* Sr<sub>3</sub>P<sub>2</sub>O<sub>8</sub> (01-12)/tetragonal ZrO<sub>2</sub> (100) junction: r2SCAN+rVV10 with HSE06 band edges VBO (film − the substrate) -0.80 eV, CBO (film − the substrate) 1.04 eV
* C<sub>14</sub>H<sub>8</sub>N<sub>6</sub>Ni<sub>2</sub> in #15: r2SCAN+rVV10 electron occupation of the 1s subshell per hydrogen atom 0.7, centre of gravity of the occupied H 1s states with respect to the top of the valence band -6.12 eV